DFT results

Compound; Symmetry; Theory; Result
Ir5CuAl4; P4/mmm; r²SCAN; "unit cell volume 133.2 Å³; number of atoms in the cell 10; volume per atom 13.32 Å³"
copper aluminum iodide (CuAlI₄); I4̄, #82; Hartree-Fock; "unit cell volume 612.3 Å³; number of atoms in the cell 12"
mercury cadmium oxide (HgCd₂O₃); R3̄m, #166; r²SCAN; "unit cell volume (hexagonal axes, 18 atoms) 271.6 Å³; volume per atom 15.09 Å³"
anti-NiAs-type NbN; -; PET-MAD-S 1.6 (machine-learned potential); "unit cell volume 42.87 Å³; number of formula units Z 2; volume per atom 10.72 Å³"
lithium strontium silver telluride (LiSrAgTe₂); P3m1, #156; r²SCAN+rVV10; unit cell volume (Z = 1) 143.4 Å³
LaPd2Pt3; Cmmm; GGA-PBEsol; "unit cell volume (12 atoms) 217.9 Å³; volume per atom 18.16 Å³"
lead tin bromide (PbSnBr₄); P2₁, #4; rev-vdW-DF2; unit cell volume (12 atoms) 393.0 Å³
PbCdZrTe4; R3m; rev-vdW-DF2; unit cell volume (hexagonal axes, 21 atoms) 690.4 Å³
hafnium nickel germanide (Hf₂Ni₃Ge); P6₃/mmc, #194; GGA-PBE; unit cell volume (12 atoms) 172.0 Å³
palladium zinc phosphide (PdZn₁₅P₃₂); P1, #1; r²SCAN; "unit cell volume 940.8 Å³; number of formula units Z 1"
Ag₂HgSnS₂TeSe; P1, #1; rev-vdW-DF2; unit cell volume (8 atoms) 220.4 Å³
NbMoSe₂Te₂; Pm, #6; LDA; unit cell volume (12 atoms) 273.5 Å³
bismuth cobalt manganese oxide (Bi₂CoMnO₆); C2/c, #15; r²SCAN; "unit cell volume 471.6 Å³; number of atoms in the cell 40"
ruthenium zinc boride (Ru₂Zn₂B); Cmcm, #63; r²SCAN; "unit cell volume (Z = 12) 741.0 Å³; volume per atom 12.35 Å³"
CaHAt; P4/nmm, #129; r²SCAN+rVV10; "unit cell volume 149.5 Å³; number of atoms in the cell 6; volume per atom 24.91 Å³"
Ni-Cu compound NiCu₃; Cmmm, #65; EAM (force field); unit cell volume (8 atoms) 93.48 Å³